First-principles data

| formula | functional | remark | log10 of the doping limit in cm⁻³ |
|---|---|---|---|
| sample of GaAs with 10^19.85 Be and 10^18.8 Te dopant atoms per cubic centimeter that was grown at 1000 °C (anion share 0.65, hydrogen pressure 10^−1 bar) before annealing at 475 °C | VASP (PBEsol) | in holes, at the solubility limit | 20.95 |
| GaSb grown in a hydrogen ambient (10^−3 bar, 700 °C, anion share 0.6) with Zn at a doping level of 10^20.2 cm⁻³ and given a post-growth anneal at 350 °C | VASP (PBEsol with hybrid band edges) | in holes, at the solubility limit | 20.36 |